crystal; symmetry; method; remark; result; expt.
K2ErIO6; R-3m; r²SCAN; 4f levels left out; "convex hull distance ΔE_hull 0.0 meV/atom; crystal density 5.06 g cm⁻³; formation energy E_f calculated with spin–orbit coupling (SOC) -1.826 eV/atom"; -
CeAgPa2O8; F222; r²SCAN; -; "convex hull distance ΔE_hull 19 meV/atom; cohesive energy 6.71 eV/atom; crystal density 8.81 g cm⁻³; formation energy E_f calculated with spin–orbit coupling (SOC) -3.199 eV/atom"; -
KTlCdSe2; C2/m; r²SCAN+rVV10; -; "convex hull distance ΔE_hull 25 meV/atom; cohesive energy 2.85 eV/atom; crystal density 5.47 g cm⁻³; formation energy E_f calculated with spin–orbit coupling (SOC) -0.825 eV/atom"; -
alpha-CdTeO3; -; r²SCAN; -; "convex hull distance ΔE_hull 0.0 meV/atom; cohesive energy 3.61 eV/atom; crystal density 6.30 g cm⁻³; formation energy E_f calculated with spin–orbit coupling (SOC) -1.227 eV/atom"; "CdTeO3 (amorphous): formation enthalpy -618 kJ/mol; CdTeO3 (cubic): density 5.99 g/cm³"